crystal & symmetry & theory & Fe spin magnetic moment m$_{s}$ [μB] & lab value \\
\hline
tetragonal FeTe & P4/nmm & PBE & 2.37 & ordered moment = 2.3 μB (for Fe, approximate) \\
Fe$_{3}$P & No. 82 & r²SCAN0 & 3.29 & ordered moment = 2.12 μB (Fe3P type, for Fe, Fe(I) site, neutron diffraction) \\